Calculated properties

Q: What does r²SCAN with spin–orbit coupling give for GaAlCrF₆ [C2, No. 5]?
A: The orbital moments (spins along [1 0 −1], Cr) is -0.036 μB and the orbital moments (spins along [0.95 0 1], Cr) is -0.012 μB.

Q: What does r²SCAN with spin–orbit coupling give for Mn₂CoRu [P4/mmm, No. 123]?
A: The orbital moments (spins along a, Co) is 0.042 μB.

Q: What does r²SCAN with spin–orbit coupling give for NbW₂Fe₉ [R3̄m, No. 166]?
A: The orbital moments (spins along c, Nb) is -0.026 μB.

Q: What does r²SCAN with spin–orbit coupling give for Fe₄NiPt₅ [P4/mmm, No. 123]?
A: The orbital moments (spins along c, Ni) is 0.073 μB.